Simulation summary

Crystal	Symmetry	System	Theory	Frequency at which the normalised accumulated lattice thermal conductivity for 100 nm crystallites reaches 50% [cm-1]	Frequency at which the normalised accumulated lattice thermal conductivity for 100 nm crystallites reaches 90% [cm-1]
ZnFeSi2O6	C2/c	at 300 K	r2SCAN+U	86	333